[r²SCAN] cubic scandium cobalt antimonide Sc4CoSb4 (#215): magnetic moment per formula unit = 0.00 μB
[r²SCAN] clathrate-II CsNa2Si17: magnetic moment per formula unit = 0.00 μB
[r2SCAN+rVV10] cubic intermetallic Au2Al (#225): magnetic moment per formula unit = 0.00 μB
[r²SCAN] L12 Fe3Ga (#221): magnetic moment per formula unit = 7.27 μB
[r2SCAN+D3] Magnéli phase V5O9 (P-1): magnetic moment per formula unit = 7.0 μB
[r²SCAN] Rb2Au3Sb4 (Fmmm): magnetic moment per formula unit = 0.00 μB
[GGA-PBE] rhombohedral manganese zinc selenide MnZn4Se5 (#160) (remark: other calculations of this phase find no net moment): magnetic moment per formula unit = 5.0 μB
[r²SCAN] Y2Bi12ScIrO24 (R-3): magnetic moment per formula unit = 0.00 μB
[r²SCAN] MnCo2Sn3 (Cmmm): magnetic moment per formula unit = 0.00 μB
[HSE] tetragonal intermetallic Co3RuAl2 (#99) (remark: another spin order may be lower): magnetic moment per formula unit = 6.16 μB
[r2SCAN+rVV10] orthorhombic cesium cadmium telluride Cs2CdTe2 (#55): magnetic moment per formula unit = 0.00 μB
[r2SCAN+U] Cu2V2O7 (P-1): magnetic moment per formula unit = 0.00 μB
[r²SCAN] cubic sodium barium rhenium oxide NaBa2ReO6 (#225): magnetic moment per formula unit = 0.00 μB
[r²SCAN] orthorhombic Ag2HgGeS4 (#33): magnetic moment per formula unit = 0.00 μB
[r²SCAN] trigonal Sc3Sb2N2 (#164): magnetic moment per formula unit = 0.00 μB
[r2SCAN+U] Na2MnSnO4 (P2/m): magnetic moment per formula unit = 0.00 μB
[r2SCAN+rVV10] triclinic lithium aluminum chloride Li2AlCl5 (#2): magnetic moment per formula unit = 0.00 μB
[r²SCAN] orthorhombic PbCu3V2O8Cl2 (#72): magnetic moment per formula unit = 0.00 μB
[r2SCAN+rVV10] hexagonal vanadium niobium selenide VNbSe4 (#187): magnetic moment per formula unit = 0.96 μB
[r2SCAN+rVV10] trigonal lithium yttrium silver phosphide LiYAg2P2 (#164): magnetic moment per formula unit = 0.00 μB
[r²SCAN] CsK4Br5 (Pmma): magnetic moment per formula unit = 0.00 μB
[r2SCAN+U] RbFeF3 (Cmmm): magnetic moment per formula unit = 0.00 μB
[GGA-PBEsol] rhombohedral intermetallic IrCo6 (#166): magnetic moment per formula unit = 9.96 μB
[GGA-PBE] tetragonal strontium cobalt nickel arsenide SrCoNiAs2 (#119): magnetic moment per formula unit = 1.21 μB